chalcopyrite TlCuSe₂ by r²SCAN => conventional cell volume 411.0 Å³, number of formula units Z 4
Pt3Cd3Sn2 (Pm) by GGA-PBE => unit-cell volume (8 atoms) 166.2 Å³